Computed values

## rhombohedral CsNaTc2O8 (space group #166)
r2SCAN+SOC results
electronic band gap at the r2SCAN+SOC level: 3.90 eV